crystal	space group	functional	result	expt.
trigonal K2GeF6	-	r²SCAN	theoretical density 3.50 g/cm^3; atomization energy per atom 4.21 eV per atom	density 3.32 g/cm³
Sr3Mn3Mo2O12 (strontium manganese molybdenum oxide)	P1, no. 1	r2SCAN+U	theoretical density 5.43 g/cm^3; E_compound − E_competing phases 56 meV/atom	-
CuAl3	I4/mmm	GGA-PBEsol	theoretical density 4.062 g/cm^3; nearest-neighbor distance averaged over all atoms 2.750 angstrom; lattice constant a 3.889 angstrom; lattice constant c 7.812 angstrom; average distance from the Cu site to its 12 nearest neighbors 2.754 angstrom	-
Ag-Tl-Bi compound AgTl3Bi	Amm2, no. 38	r²SCAN	theoretical density 10.90 g/cm^3; E_compound − E_competing phases 122 meV/atom; atomization energy per atom 2.18 eV per atom; N(EF) 0.44 per eV per atom	-
Mg5Co2O8 (magnesium cobalt oxide)	Immm, no. 71	r2SCAN+U	theoretical density 4.18 g/cm^3; E_compound − E_competing phases 49 meV/atom	-
La2RuH6	Fm-3m	r²SCAN	theoretical density 6.00 g/cm^3; E_compound − E_competing phases 14 meV/atom; atomization energy per atom 3.73 eV per atom; N(EF) 0.38 per eV per atom	-
La5Pb3Se (lanthanum lead selenide)	P63/mcm, no. 193	GGA-PBE	theoretical density 7.81 g/cm^3; E_compound − E_competing phases -28 meV/atom; atomization energy per atom 4.58 eV per atom; N(EF) 0.81 per eV per atom	-
Mn3Co8Si5 (manganese cobalt silicide)	Pm-3m, no. 221	r²SCAN	theoretical density 7.46 g/cm^3; E_compound − E_competing phases 5 meV/atom; atomization energy per atom 4.91 eV per atom; N(EF) 0.19 per eV per atom	-
Mg2ScCr3O8 (magnesium scandium chromium oxide)	C2, no. 5	r2SCAN+U	theoretical density 4.17 g/cm^3; E_compound − E_competing phases 20 meV/atom	-
TlPb2SbTe4	R-3m, no. 166	r²SCAN	theoretical density 7.42 g/cm^3; E_compound − E_competing phases 14 meV/atom; atomization energy per atom 2.78 eV per atom; N(EF) 0.01 per eV per atom	-
In2AlNP2	Imm2, no. 44	GGA-PBEsol	theoretical density 4.706 g/cm^3; nearest-neighbor distance averaged over all atoms 2.272 angstrom; lattice constant a 3.753 angstrom; b lattice parameter 3.935 angstrom; lattice constant c 15.89 angstrom; average distance from the In site to its 4 nearest neighbors 2.431 angstrom	-
HfTa2W2C5 (hafnium tantalum tungsten carbide)	P63/mmc, no. 194	r²SCAN	theoretical density 14.48 g/cm^3; E_compound − E_competing phases 140 meV/atom; atomization energy per atom 8.07 eV per atom; N(EF) 0.26 per eV per atom	-